Computed values

r2SCAN meta-GGA predicts that CaPd₁₀P₃ (Fm3̄m) has a ħω_p of 2.11 eV, a root mean square (RMS) electron velocity on the Fermi surface of 3.57 ×10⁵ m/s and a ρλ of 46.7 ×10⁻¹⁶ Ω m².